When Pb3Ge5 in Pm is calculated with PET-OMat-S (machine-learned potential), the volume of the unit cell is 495.9 Å³, the number of atoms in the cell is 16 and the volume per atom is 31.00 Å³.